crystal	symmetry	method	V/N [A^3/atom]
cubic Hg1 Se4 Zn3	P-43m, No. 215	r2SCAN	24